Calculated properties

Task: estimate the PBEsol result for Hf2Sc2O7 (C2/m).
Answer: unit-cell volume (Z = 2) 314.9 Å³ and volume per atom 14.31 Å³

Task: estimate the r²SCAN+U+rVV10 result for VNbBr6 (C2).
Answer: unit-cell volume (16 atoms) 450.2 Å³ and volume per atom 28.14 Å³

Q: What does r2SCAN give for zinc blende magnesium selenide?
A: The unit-cell volume is 210.3 Å³, the number of formula units Z is 4 and the volume per atom is 26.29 Å³.

Q: What does r2SCAN give for InAsO4·H2O (P-1)?
A: The unit-cell volume (Z = 2) is 198.0 Å³ and the volume per atom is 11.00 Å³.

Q: What does MACE-MPA-0 (machine-learned potential) give for NiPtHf2Si2 (R3m)?
A: The unit-cell volume (hexagonal axes) is 313.6 Å³, the number of atoms in the cell is 18 and the volume per atom is 17.42 Å³.

Q: What does MS2 give for AuSrSb (P-6m2)?
A: The unit-cell volume is 84.61 Å³, the number of formula units Z is 1 and the volume per atom is 28.20 Å³.

Task: estimate the MACE-MPA-0 (machine-learned potential) result for CrV8 (I4/mmm).
Answer: unit-cell volume (Z = 2) 234.1 Å³

Q: What does r²SCAN+rVV10 give for WNiCu2S6 (P21)?
A: The unit-cell volume is 693.2 Å³ and the number of formula units Z is 4.

Q: What does r²SCAN+U give for SrLa3MgCoO8 (Amm2)?
A: The unit-cell volume (28 atoms) is 377.7 Å³.

Task: estimate the r2SCAN result for TaZrN2 (P-3m1).
Answer: unit-cell volume (Z = 1) 46.46 Å³ and volume per atom 11.61 Å³

Q: What does PET-OMat-S (machine-learned potential) give for WTiO4 (P-421m) (remark: doubtful: it relaxed to a cell whose proportions differ from the given one's by over 8%)?
A: The unit-cell volume is 138.8 Å³ and the number of formula units Z is 2.

Q: What does PBE give for Nb (niobium) (P6/mmm)?
A: The unit-cell volume (7 atoms) is 131.2 Å³.

Q: What does r²SCAN+rVV10 give for ZnCd2Te2Se (I-4m2)?
A: The unit-cell volume is 363.6 Å³ and the number of formula units Z is 2.

Task: estimate the r²SCAN+U result for Cr2Co3Li3O8 (F222).
Answer: unit-cell volume (Z = 4) 571.5 Å³

Q: What does PBEsol give for cubic strontium hafnate (Pm-3m)?
A: The unit-cell volume (5 atoms) is 68.71 Å³.

Task: estimate the PET-OMat-S (machine-learned potential) result for GaInN2 (Cm).
Answer: unit-cell volume 331.4 Å³ and number of formula units Z 6

Task: estimate the PBE+D3(BJ) result for WTiMo2Te8 (Pm).
Answer: unit-cell volume (12 atoms) 290.4 Å³ and volume per atom 24.20 Å³

Q: What does PBEsol give for HfSiC2 (P3m1)?
A: The unit-cell volume (Z = 3) is 156.8 Å³.

Q: What does HSE06 give for ZnAg2GeSe4 (I-42m)?
A: The unit-cell volume (16 atoms) is 402.4 Å³.

Task: estimate the PBEsol result for CoAg7 (Fm-3m) (remark: not the ground state).
Answer: unit-cell volume 512.5 Å³ and number of atoms in the cell 32

Task: estimate the PBEsol result for Ni2AuIn (P4/mmm).
Answer: unit-cell volume (4 atoms) 56.59 Å³

Task: estimate the SevenNet-l3i5 (machine-learned potential) result for VHfO4 (P-4m2).
Answer: unit-cell volume (6 atoms) 64.13 Å³

Task: estimate the EAM (force field) result for Cu5Pt (P-3m1).
Answer: unit-cell volume (6 atoms) 73.06 Å³

Task: estimate the PBE result for alpha′-CoFe.
Answer: unit-cell volume 22.94 Å³ and number of atoms in the cell 2